C10H12ClNO2 (P-1) was studied in r2SCAN+rVV10, where its magnitude of e²qQ/h at the Cl site equals 68.5 MHz and its highest Cl NQR frequency equals 34.3 MHz.
Li4AlTcO6 (C2) was studied in r²SCAN, where its magnitude of e²qQ/h at the Tc site equals 34.4 MHz and its highest Tc NQR frequency equals 5.64 MHz.
Within r²SCAN, Sc2Zr2BiSb (I4mm) is found to have a magnitude of e²qQ/h at the Bi site of 32.6 MHz, a highest Bi NQR frequency of 5.44 MHz, an electric field gradient V_zz at Sb of -1.78 ×10²¹ V/m², a η_Q(Sb) of 0.00, a magnitude of e²qQ/h at the Sb site of 23.3 MHz and a highest Sb NQR frequency of 6.99 MHz.
diopside-type CaMgGe2O6 was studied in r²SCAN, where its magnitude of e²qQ/h at the Mg site equals 15.6 MHz, its highest Mg NQR frequency equals 4.69 MHz, its electric field gradient V_zz at Ge equals -11.2 ×10²¹ V/m², its η_Q(Ge) equals 0.51, its magnitude of e²qQ/h at the Ge site equals 53.2 MHz and its highest Ge NQR frequency equals 8.67 MHz.
Within r²SCAN, SrMgPaN3 (P21/m, no. 11) is found to have a magnitude of e²qQ/h at the Mg site of 17.8 MHz, a highest Mg NQR frequency of 5.09 MHz, an electric field gradient V_zz at Pa of 52.7 ×10²¹ V/m² and a η_Q(Pa) of 0.67.
CrGeSbO6 (P42nm, no. 102) was studied in r2SCAN+U, where its magnitude of e²qQ/h at the Ge site equals 12.5 MHz, its highest Ge NQR frequency equals 2.07 MHz, its electric field gradient V_zz at Sb equals -5.12 ×10²¹ V/m², its η_Q(Sb) equals 0.12, its magnitude of e²qQ/h at the Sb site equals 67.2 MHz and its highest Sb NQR frequency equals 20.1 MHz.
Within r²SCAN, MnCu8Zn6 (R-3) is found to have a magnitude of e²qQ/h at the Zn site of 10.2 MHz and a highest Zn NQR frequency of 2.78 MHz.
Within r2SCAN+rVV10, SrCaPdZn (R3m, no. 160) is found to have a magnitude of e²qQ/h at the Ca site of 0.227 MHz, a highest Ca NQR frequency of 0.049 MHz, an electric field gradient V_zz at Pd of 5.25 ×10²¹ V/m², a η_Q(Pd) of 0.00, a magnitude of e²qQ/h at the Pd site of 83.8 MHz and a highest Pd NQR frequency of 25.1 MHz.